DFT results

Within DFT (r2SCAN), Al2Ge2O7 [C2/c, #15] is found to have a net moment per formula unit of 0.00 μB.
Within DFT (r2SCAN), V20GaSi4C7 [Cmm2] is found to have a total magnetic moment per formula unit of 0.00 μB.